We ran r²SCAN+rVV10 on Fm-3m ZrO2(110) on P-31m BaSb2O6(10-12) and found that its work of separation W_sep is 1.93 J/m2, its closest atomic contact across the interface is 1.97 Å and its interface dipole potential step ΔV is -0.82 eV.